Formula & Symmetry & Method & Remark & Result \\
\hline
Y3NiO6 & P2_1/c & r²SCAN+U & - & unit-cell volume (20 atoms) 249.8 Å³; volume per atom 12.49 Å³ \\
Ge4Sn & R3m & MACE-MPA-0 (machine-learned potential) & - & unit-cell volume (hexagonal axes) 768.2 Å³; number of formula units Z 6; volume per atom 25.61 Å³ \\
La3Ru & Pnma & PBE & - & unit-cell volume 495.2 Å³; number of atoms in the cell 16 \\
Ga3N2P & P3m1 & PBEsol & - & unit-cell volume (6 atoms) 84.00 Å³ \\
Li2Mn3GeO6 & P31m & r²SCAN+U & - & unit-cell volume 146.8 Å³; number of formula units Z 1; volume per atom 12.23 Å³ \\
open-framework Si (Si24) & Cmcm & LDA & - & unit-cell volume 514.9 Å³; number of atoms in the cell 24 \\
Mg2Al4ZrSiN8 & Pm & r2SCAN & - & unit-cell volume (64 atoms) 692.5 Å³; volume per atom 10.82 Å³ \\
BeLi2SiTe4 & I-4 & PBEsol & - & unit-cell volume (16 atoms) 429.5 Å³ \\
cubic TlI & - & PBE & - & unit-cell volume (Z = 1) 78.16 Å³ \\
Pb2VO2(SeO3)2Cl & P2_1 & revPBE & it relaxed far from the starting structure & unit-cell volume 538.4 Å³; number of formula units Z 2 \\
Mn3Co2NiGe6 & Cmmm & PBEsol & - & unit-cell volume 334.5 Å³; number of formula units Z 2 \\
HgZnSSe & P3m1 & SevenNet-l3i5 (machine-learned potential) & - & unit-cell volume 202.4 Å³; number of formula units Z 2; volume per atom 25.30 Å³ \\
ScGaBi2O6 & R3 & CHGNet 0.3.0 (machine-learned potential) & - & unit-cell volume (hexagonal axes) 396.0 Å³; number of atoms in the cell 30; volume per atom 13.20 Å³ \\
Co3S4 & C2/m & r2SCAN & - & unit-cell volume 571.6 Å³; number of atoms in the cell 42 \\
AuCuHgGeS4 & I-4 & PBEsol & - & unit-cell volume (16 atoms) 332.4 Å³ \\
wurtzite CdTe & P6_3mc & RPBE & - & unit-cell volume 149.8 Å³; number of atoms in the cell 4; volume per atom 37.45 Å³ \\